First-principles data

When NdPd2As2 [I4/mmm] is calculated with r²SCAN, the field gradient Vzz (As) is 14.8 ×10²¹ V/m², the field gradient's asymmetry (As) is 0.00, the quadrupole coupling size (As) is 111 MHz and the highest NQR line (As) is 55.7 MHz.

We ran GGA-PBEsol on chalcopyrite lithium indium ditelluride ((110)-plane biaxial strain: +2.4%) and found that its lowest optical phonon at the zone centre (negative if imaginary) is 40.26 cm⁻¹, its mean electronic relative permittivity is 7.369 and its long-wavelength refractive index (mean over directions) is 2.715.

We ran r2SCAN+rVV10 on Fm-3m RaF2(110) on R-3 Ba2BiSbO6(10-14) and found that its work of separation is 0.59 J/m², its shortest distance across is 2.69 Å and its interface dipole is -1.74 eV.

We ran r²SCAN on RaAl4 [I4/mmm] and found that its plasma frequency is 3.62 eV, its rms Fermi velocity is 7.29 ×10⁵ m/s, its resistivity times mean free path is 29.2 ×10⁻¹⁶ Ω m², its lowest plasma frequency is 2.07 eV, its highest plasma frequency is 4.19 eV and its resistivity times mean free path along best axis is 22.4 ×10⁻¹⁶ Ω m².

When orthorhombic NPRu [Pmn21] is calculated with r²SCAN, the mean distance from P to its nearest neighbour is 1.693 Å.

When NaLaTi2O6 [P4/mmm] (+1.6% uniaxial strain along [110], other dimensions held) is calculated with GGA-PBEsol, the calculated band gap is 1.92 eV.

When Si-site As in orthorhombic magnesium silicon diphosphide (MgSiP2) [Pna21] is calculated with r2SCAN with HSE06 band edges, the emission width at 300 K (hole capture at charge 0) is 0.27 eV.

When tetragonal HfMnNiTi [P4mm] (fixed HfTiMnRh cell) is calculated with r²SCAN, the lowest optical phonon at the zone centre (negative if imaginary) is 108.2 cm⁻¹.

We ran HSE on trigonal As3Ga6P2Sb [P3m1] (fixed Al6P2As3Sb cell) and found that its calculated band gap is 0.31 eV.

We ran r²SCAN on Si-site Ni in amorphous SiO2 (averaged over sites, Fermi level at the valence band maximum, referenced to fcc Ni and bulk elemental Si) (remark: the same calculation in HSE06 failed its lab check; a learned potential made the glass) and found that its formation energy (charge +1) is 8.99 eV, its formation energy (charge 0) is 8.93 eV, its formation energy (charge -1) is 10.79 eV and its formation energy (charge -2) is 15.56 eV.

We ran r2SCAN with HSE06 band edges on O-site N in orthorhombic Ga2GeO5 [Cmcm] (4c position, (x, y, z) = (0, 0.26, 0.25)) (remark: further charges may be stable) and found that its zero phonon line (electron capture at charge 0) is 2.92 eV, its relaxation energy (electron capture at charge 0) is 1.26 eV, its mean phonon energy (electron capture at charge 0) is 65 meV, its lower bound on the Huang Rhys factor (electron capture at charge 0) is 19.3 and its emission peak if radiative (electron capture at charge 0) is 1.66 eV.

We ran r²SCAN on tetragonal ordered Ta0.8Nb0.2Mo [P4/mmm] and found that its plasma frequency is 7.75 eV, its rms Fermi velocity is 8.33 ×10⁵ m/s, its resistivity times mean free path is 7.18 ×10⁻¹⁶ Ω m², its lowest plasma frequency is 7.36 eV, its highest plasma frequency is 7.94 eV and its resistivity times mean free path along best axis is 6.83 ×10⁻¹⁶ Ω m².

When cubic Ce3Tl [Pm-3m] is calculated with r²SCAN, the mean Bader charge (Ce) is 0.59 e and the mean Bader charge (Tl) is -1.76 e.

When a 2D form of monoclinic ordered PtS0.5Se0.75Te0.75 [Cm] (1L nanosheet) is calculated with r2SCAN+D3(BJ), the cleavage energy is 0.52 J/m².

We ran r2SCAN+rVV10 on cubic PdCu3 (110) grown on orthorhombic Ca2SiO4 (010) (remark: this method failed a lab check: work of separation) and found that its work of separation is 1.24 J/m².

We ran r²SCAN on monoclinic Ni2Pd6Ti [C2/m] and found that its states at the Fermi level per eV per atom of its element (Ti 3d) is 0.53, its states at the Fermi level per eV per atom of its element (Ni 3d) is 1.51 and its states at the Fermi level per eV per atom of its element (Pd 4d) is 0.48.